Computed values

Within r2SCAN meta-GGA, 2-MnP4 (P-1) is found to have an isochoric heat capacity CV at T = 50 K of 5.0 J/(mol K), an isochoric heat capacity CV at T = 100 K of 29.5 J/(mol K), an isochoric heat capacity CV at T = 200 K of 77.0 J/(mol K), an isochoric heat capacity CV at T = 298 K of 98.5 J/(mol K), an isochoric heat capacity CV at T = 600 K of 117.5 J/(mol K) and an isochoric heat capacity CV at T = 1000 K of 122.0 J/(mol K).
LiEuP4O12 (C2/c) was studied in r2SCAN meta-GGA, where its isochoric heat capacity CV at T = 50 K equals 47 J/(mol K), its isochoric heat capacity CV at T = 100 K equals 113 J/(mol K), its isochoric heat capacity CV at T = 200 K equals 216 J/(mol K), its isochoric heat capacity CV at T = 298 K equals 281 J/(mol K), its isochoric heat capacity CV at T = 600 K equals 380 J/(mol K) and its isochoric heat capacity CV at T = 1000 K equals 419 J/(mol K).
Within r2SCAN meta-GGA, BeAl2S4 (I-42m) is found to have an isochoric heat capacity CV at T = 50 K of 18.9 J/(mol K), an isochoric heat capacity CV at T = 100 K of 58.1 J/(mol K), an isochoric heat capacity CV at T = 200 K of 114.1 J/(mol K), an isochoric heat capacity CV at T = 298 K of 140.7 J/(mol K), an isochoric heat capacity CV at T = 600 K of 164.5 J/(mol K) and an isochoric heat capacity CV at T = 1000 K of 170.8 J/(mol K).
BaFe2(P2O7)2 (P-1) was studied in r²SCAN+U, where its isochoric heat capacity CV at T = 50 K equals 50 J/(mol K), its isochoric heat capacity CV at T = 100 K equals 136 J/(mol K), its isochoric heat capacity CV at T = 200 K equals 262 J/(mol K), its isochoric heat capacity CV at T = 298 K equals 338 J/(mol K), its isochoric heat capacity CV at T = 600 K equals 449 J/(mol K) and its isochoric heat capacity CV at T = 1000 K equals 494 J/(mol K).
YAl3O6 (C2/c) was studied in r2SCAN meta-GGA, where its isochoric heat capacity CV at T = 50 K equals 12 J/(mol K), its isochoric heat capacity CV at T = 100 K equals 50 J/(mol K), its isochoric heat capacity CV at T = 200 K equals 123 J/(mol K), its isochoric heat capacity CV at T = 298 K equals 169 J/(mol K), its isochoric heat capacity CV at T = 600 K equals 222 J/(mol K) and its isochoric heat capacity CV at T = 1000 K equals 239 J/(mol K).
Within r2SCAN meta-GGA, BiAlTeO6 (P312) is found to have an isochoric heat capacity CV at T = 50 K of 27.0 J/(mol K), an isochoric heat capacity CV at T = 100 K of 62.1 J/(mol K), an isochoric heat capacity CV at T = 200 K of 124.2 J/(mol K), an isochoric heat capacity CV at T = 298 K of 162.9 J/(mol K), an isochoric heat capacity CV at T = 600 K of 205.2 J/(mol K) and an isochoric heat capacity CV at T = 1000 K of 216.9 J/(mol K).
GeNb2O6 (Cc) was studied in r2SCAN meta-GGA, where its isochoric heat capacity CV at T = 50 K equals 23.4 J/(mol K), its isochoric heat capacity CV at T = 100 K equals 71.1 J/(mol K), its isochoric heat capacity CV at T = 200 K equals 138.6 J/(mol K), its isochoric heat capacity CV at T = 298 K equals 172.8 J/(mol K), its isochoric heat capacity CV at T = 600 K equals 207.9 J/(mol K) and its isochoric heat capacity CV at T = 1000 K equals 217.8 J/(mol K).
Within r²SCAN+U, MnP2O7 (P2_1) is found to have an isochoric heat capacity CV at T = 50 K of 16 J/(mol K), an isochoric heat capacity CV at T = 100 K of 50 J/(mol K), an isochoric heat capacity CV at T = 200 K of 112 J/(mol K), an isochoric heat capacity CV at T = 298 K of 153 J/(mol K), an isochoric heat capacity CV at T = 600 K of 211 J/(mol K) and an isochoric heat capacity CV at T = 1000 K of 234 J/(mol K).
Within r²SCAN+U, ZnNiF5 (C2/c) is found to have an isochoric heat capacity CV at T = 50 K of 29.4 J/(mol K), an isochoric heat capacity CV at T = 100 K of 71.4 J/(mol K), an isochoric heat capacity CV at T = 200 K of 122.5 J/(mol K), an isochoric heat capacity CV at T = 298 K of 144.9 J/(mol K), an isochoric heat capacity CV at T = 600 K of 165.9 J/(mol K) and an isochoric heat capacity CV at T = 1000 K of 171.5 J/(mol K).
Within r2SCAN meta-GGA, Ca2YNbO6 (P21/c) is found to have an isochoric heat capacity CV at T = 50 K of 29 J/(mol K), an isochoric heat capacity CV at T = 100 K of 86 J/(mol K), an isochoric heat capacity CV at T = 200 K of 163 J/(mol K), an isochoric heat capacity CV at T = 298 K of 200 J/(mol K), an isochoric heat capacity CV at T = 600 K of 235 J/(mol K) and an isochoric heat capacity CV at T = 1000 K of 244 J/(mol K).
AgCd2InS4 (I-42m) was studied in r²SCAN+rVV10, where its isochoric heat capacity CV at T = 50 K equals 72.8 J/(mol K), its isochoric heat capacity CV at T = 100 K equals 120.8 J/(mol K), its isochoric heat capacity CV at T = 200 K equals 169.6 J/(mol K), its isochoric heat capacity CV at T = 298 K equals 184.8 J/(mol K), its isochoric heat capacity CV at T = 600 K equals 195.2 J/(mol K) and its isochoric heat capacity CV at T = 1000 K equals 198.4 J/(mol K).
K2SnO3 (Pnma) was studied in r2SCAN meta-GGA, where its isochoric heat capacity CV at T = 50 K equals 34.8 J/(mol K), its isochoric heat capacity CV at T = 100 K equals 73.2 J/(mol K), its isochoric heat capacity CV at T = 200 K equals 109.2 J/(mol K), its isochoric heat capacity CV at T = 298 K equals 126.0 J/(mol K), its isochoric heat capacity CV at T = 600 K equals 142.8 J/(mol K) and its isochoric heat capacity CV at T = 1000 K equals 147.0 J/(mol K).
UCl3·6H2O (P2/c) was studied in r²SCAN+rVV10, where its isochoric heat capacity CV at T = 50 K equals 79 J/(mol K), its isochoric heat capacity CV at T = 100 K equals 158 J/(mol K), its isochoric heat capacity CV at T = 200 K equals 260 J/(mol K), its isochoric heat capacity CV at T = 298 K equals 317 J/(mol K), its isochoric heat capacity CV at T = 600 K equals 389 J/(mol K) and its isochoric heat capacity CV at T = 1000 K equals 438 J/(mol K).
Within r2SCAN meta-GGA, La2MgTiO6 (P21/c) is found to have an isochoric heat capacity CV at T = 50 K of 31 J/(mol K), an isochoric heat capacity CV at T = 100 K of 82 J/(mol K), an isochoric heat capacity CV at T = 200 K of 159 J/(mol K), an isochoric heat capacity CV at T = 298 K of 198 J/(mol K), an isochoric heat capacity CV at T = 600 K of 234 J/(mol K) and an isochoric heat capacity CV at T = 1000 K of 244 J/(mol K).
Within r²SCAN+rVV10, SnP2O6F2 (P-3) is found to have an isochoric heat capacity CV at T = 50 K of 30 J/(mol K), an isochoric heat capacity CV at T = 100 K of 76 J/(mol K), an isochoric heat capacity CV at T = 200 K of 139 J/(mol K), an isochoric heat capacity CV at T = 298 K of 177 J/(mol K), an isochoric heat capacity CV at T = 600 K of 235 J/(mol K) and an isochoric heat capacity CV at T = 1000 K of 258 J/(mol K).
Within r²SCAN+rVV10, Ba2PtSe (R-3m) is found to have an isochoric heat capacity CV at T = 50 K of 63.2 J/(mol K), an isochoric heat capacity CV at T = 100 K of 87.6 J/(mol K), an isochoric heat capacity CV at T = 200 K of 96.4 J/(mol K), an isochoric heat capacity CV at T = 298 K of 98.4 J/(mol K), an isochoric heat capacity CV at T = 600 K of 99.2 J/(mol K) and an isochoric heat capacity CV at T = 1000 K of 99.6 J/(mol K).
Within r²SCAN+rVV10, anti-CdCl2-type Cs2O (R-3m) is found to have an isochoric heat capacity CV at T = 50 K of 41.1 J/(mol K), an isochoric heat capacity CV at T = 100 K of 58.5 J/(mol K), an isochoric heat capacity CV at T = 200 K of 69.3 J/(mol K), an isochoric heat capacity CV at T = 298 K of 72.3 J/(mol K), an isochoric heat capacity CV at T = 600 K of 74.1 J/(mol K) and an isochoric heat capacity CV at T = 1000 K of 74.7 J/(mol K). Experiment gives Cs2O (R-3m) a heat capacity of 76 J/(mol K) (298 K).
LiPF6 (R-3) was studied in r2SCAN meta-GGA, where its isochoric heat capacity CV at T = 50 K equals 28.0 J/(mol K), its isochoric heat capacity CV at T = 100 K equals 56.8 J/(mol K), its isochoric heat capacity CV at T = 200 K equals 108.0 J/(mol K), its isochoric heat capacity CV at T = 298 K equals 141.6 J/(mol K), its isochoric heat capacity CV at T = 600 K equals 180.0 J/(mol K) and its isochoric heat capacity CV at T = 1000 K equals 192.0 J/(mol K).
Sc3AsSe2 (Immm) was studied in r2SCAN meta-GGA, where its isochoric heat capacity CV at T = 50 K equals 36.6 J/(mol K), its isochoric heat capacity CV at T = 100 K equals 93.0 J/(mol K), its isochoric heat capacity CV at T = 200 K equals 130.8 J/(mol K), its isochoric heat capacity CV at T = 298 K equals 141.0 J/(mol K), its isochoric heat capacity CV at T = 600 K equals 147.6 J/(mol K) and its isochoric heat capacity CV at T = 1000 K equals 148.8 J/(mol K).
Within r2SCAN meta-GGA, In(SeO3)(OH) (P-1) is found to have an isochoric heat capacity CV at T = 50 K of 26.6 J/(mol K), an isochoric heat capacity CV at T = 100 K of 58.8 J/(mol K), an isochoric heat capacity CV at T = 200 K of 99.4 J/(mol K), an isochoric heat capacity CV at T = 298 K of 123.2 J/(mol K), an isochoric heat capacity CV at T = 600 K of 151.2 J/(mol K) and an isochoric heat capacity CV at T = 1000 K of 161.7 J/(mol K).
Within r2SCAN meta-GGA, Sr2Ge (Fm-3m) is found to have an isochoric heat capacity CV at T = 50 K of 38.7 J/(mol K), an isochoric heat capacity CV at T = 100 K of 62.1 J/(mol K), an isochoric heat capacity CV at T = 200 K of 71.4 J/(mol K), an isochoric heat capacity CV at T = 298 K of 73.2 J/(mol K), an isochoric heat capacity CV at T = 600 K of 74.4 J/(mol K) and an isochoric heat capacity CV at T = 1000 K of 74.7 J/(mol K).
Within r²SCAN+U, Ruddlesden-Popper Sr2MnO4 is found to have an isochoric heat capacity CV at T = 50 K of 18.9 J/(mol K), an isochoric heat capacity CV at T = 100 K of 60.2 J/(mol K), an isochoric heat capacity CV at T = 200 K of 115.5 J/(mol K), an isochoric heat capacity CV at T = 298 K of 141.4 J/(mol K), an isochoric heat capacity CV at T = 600 K of 164.5 J/(mol K) and an isochoric heat capacity CV at T = 1000 K of 170.8 J/(mol K).
Within r2SCAN meta-GGA, α-Sr3(PO4)2 (R-3m) is found to have an isochoric heat capacity CV at T = 50 K of 49 J/(mol K), an isochoric heat capacity CV at T = 100 K of 116 J/(mol K), an isochoric heat capacity CV at T = 200 K of 187 J/(mol K), an isochoric heat capacity CV at T = 298 K of 229 J/(mol K), an isochoric heat capacity CV at T = 600 K of 287 J/(mol K) and an isochoric heat capacity CV at T = 1000 K of 309 J/(mol K).
C4H14MnN8O6 (P-1) was studied in r²SCAN+rVV10, where its isochoric heat capacity CV at T = 50 K equals 73 J/(mol K), its isochoric heat capacity CV at T = 100 K equals 158 J/(mol K), its isochoric heat capacity CV at T = 200 K equals 267 J/(mol K), its isochoric heat capacity CV at T = 298 K equals 356 J/(mol K), its isochoric heat capacity CV at T = 600 K equals 538 J/(mol K) and its isochoric heat capacity CV at T = 1000 K equals 653 J/(mol K).
CeVO3 (P2_1/c) was studied in r²SCAN+U, where its isochoric heat capacity CV at T = 50 K equals 14.5 J/(mol K), its isochoric heat capacity CV at T = 100 K equals 41.0 J/(mol K), its isochoric heat capacity CV at T = 200 K equals 80.0 J/(mol K), its isochoric heat capacity CV at T = 298 K equals 99.5 J/(mol K), its isochoric heat capacity CV at T = 600 K equals 117.0 J/(mol K) and its isochoric heat capacity CV at T = 1000 K equals 122.0 J/(mol K). Measurements on CeVO3 (Pnma) find a heat capacity of 108.6 J/(mol K) (298 K).
Within r²SCAN+rVV10, NbSbF10 (P-1) is found to have an isochoric heat capacity CV at T = 50 K of 64 J/(mol K), an isochoric heat capacity CV at T = 100 K of 131 J/(mol K), an isochoric heat capacity CV at T = 200 K of 202 J/(mol K), an isochoric heat capacity CV at T = 298 K of 239 J/(mol K), an isochoric heat capacity CV at T = 600 K of 280 J/(mol K) and an isochoric heat capacity CV at T = 1000 K of 292 J/(mol K).
Ge3Te2Se (P3m1) was studied in r²SCAN+rVV10, where its isochoric heat capacity CV at T = 50 K equals 73.2 J/(mol K), its isochoric heat capacity CV at T = 100 K equals 120.6 J/(mol K), its isochoric heat capacity CV at T = 200 K equals 141.0 J/(mol K), its isochoric heat capacity CV at T = 298 K equals 145.8 J/(mol K), its isochoric heat capacity CV at T = 600 K equals 148.8 J/(mol K) and its isochoric heat capacity CV at T = 1000 K equals 149.4 J/(mol K).
Ba2CoSi2O7 (P-42_1m) was studied in r²SCAN+U, where its isochoric heat capacity CV at T = 50 K equals 47 J/(mol K), its isochoric heat capacity CV at T = 100 K equals 106 J/(mol K), its isochoric heat capacity CV at T = 200 K equals 175 J/(mol K), its isochoric heat capacity CV at T = 298 K equals 216 J/(mol K), its isochoric heat capacity CV at T = 600 K equals 269 J/(mol K) and its isochoric heat capacity CV at T = 1000 K equals 287 J/(mol K).
SrPdAsO6 (P312) was studied in r2SCAN meta-GGA, where its isochoric heat capacity CV at T = 50 K equals 27.0 J/(mol K), its isochoric heat capacity CV at T = 100 K equals 68.4 J/(mol K), its isochoric heat capacity CV at T = 200 K equals 130.5 J/(mol K), its isochoric heat capacity CV at T = 298 K equals 168.3 J/(mol K), its isochoric heat capacity CV at T = 600 K equals 207.0 J/(mol K) and its isochoric heat capacity CV at T = 1000 K equals 217.8 J/(mol K).
Ba2TaMoN5 (Cmc2_1) was studied in r2SCAN meta-GGA, where its isochoric heat capacity CV at T = 50 K equals 45.9 J/(mol K), its isochoric heat capacity CV at T = 100 K equals 90.9 J/(mol K), its isochoric heat capacity CV at T = 200 K equals 144.0 J/(mol K), its isochoric heat capacity CV at T = 298 K equals 174.6 J/(mol K), its isochoric heat capacity CV at T = 600 K equals 207.9 J/(mol K) and its isochoric heat capacity CV at T = 1000 K equals 217.8 J/(mol K).
Sr4SnS5 (I4) was studied in r²SCAN+rVV10, where its isochoric heat capacity CV at T = 50 K equals 80 J/(mol K), its isochoric heat capacity CV at T = 100 K equals 166 J/(mol K), its isochoric heat capacity CV at T = 200 K equals 222 J/(mol K), its isochoric heat capacity CV at T = 298 K equals 237 J/(mol K), its isochoric heat capacity CV at T = 600 K equals 246 J/(mol K) and its isochoric heat capacity CV at T = 1000 K equals 248 J/(mol K).
BiMg2MnO6 (R3) was studied in r²SCAN+U, where its isochoric heat capacity CV at T = 50 K equals 20 J/(mol K), its isochoric heat capacity CV at T = 100 K equals 63 J/(mol K), its isochoric heat capacity CV at T = 200 K equals 148 J/(mol K), its isochoric heat capacity CV at T = 298 K equals 192 J/(mol K), its isochoric heat capacity CV at T = 600 K equals 233 J/(mol K) and its isochoric heat capacity CV at T = 1000 K equals 243 J/(mol K).